Simulation summary

crystal	space group	theory	result
ZrMoMn	No. 74	r2SCAN	unit-cell volume 203.5 Å³; number of formula units Z 4
CsNaZnO2	No. 15	PBEsol	unit-cell volume (Z = 4) 327.3 Å³
NaLaSn2O6	No. 121	SevenNet-l3i5 (machine-learned potential)	unit-cell volume (20 atoms) 266.6 Å³; volume per atom 13.33 Å³
InB2P2Sb	No. 156	vdW-DF3-opt2	unit-cell volume 109.6 Å³; number of atoms in the cell 6
hexagonal close-packed Lu	-	CHGNet 0.3.0 (machine-learned potential)	unit-cell volume (2 atoms) 59.72 Å³
BaIrPtGa2	No. 129	PET-OMat-S (machine-learned potential)	unit-cell volume 212.7 Å³; number of atoms in the cell 10
Mg2PbSnSe4	Pmm2	r2SCAN	unit-cell volume (Z = 1) 198.0 Å³
AgMgGaTe3	No. 9	r2SCAN+rVV10	unit-cell volume (24 atoms) 751.0 Å³
La5PdSe4	No. 87	r2SCAN	unit-cell volume 571.6 Å³; number of atoms in the cell 20
Ga3PAs2	C2/c	PET-OMat-S (machine-learned potential)	unit-cell volume 450.8 Å³; number of formula units Z 4
1T-PtSe2	-	vdW-DF-cx	unit-cell volume 62.45 Å³; number of formula units Z 1
Sr16SnGe7O32	No. 1	r2SCANh	unit-cell volume 840.6 Å³; number of formula units Z 1; volume per atom 15.01 Å³
SrV2As2O10	No. 43	PBE+U	unit-cell volume (120 atoms) 1561 Å³
Hf5Zn3	No. 123	r2SCAN	unit-cell volume 151.6 Å³; number of atoms in the cell 8
TiNb5Fe4Pd2	No. 139	MACE-MPA-0 (machine-learned potential)	unit-cell volume 359.4 Å³; number of formula units Z 2
NaMn2SnS6	No. 12	r2SCAN	unit-cell volume (Z = 2) 450.0 Å³; volume per atom 22.50 Å³
HgSb2O6	P-31m	r2SCAN	unit-cell volume 119.6 Å³; number of formula units Z 1; volume per atom 13.29 Å³
CeCu2P2	No. 139	PBE	unit-cell volume (10 atoms) 161.2 Å³; volume per atom 16.12 Å³
SmPtGe	No. 62	r2SCAN	unit-cell volume (Z = 4) 241.9 Å³
Nb4MoGe5Sb5	No. 129	r2SCAN	unit-cell volume (Z = 2) 569.1 Å³
NbWAu8	No. 65	PBEsol	unit-cell volume 335.8 Å³; number of formula units Z 2
LuAg2RuO4	No. 12	PBE	unit-cell volume (16 atoms) 227.5 Å³; volume per atom 14.22 Å³
Cs2CuAsBr6	No. 225	PBEsol	unit-cell volume 1201 Å³; number of atoms in the cell 40; volume per atom 30.01 Å³
Cu3PSe3S	Cm	HSE06	unit-cell volume (16 atoms) 319.4 Å³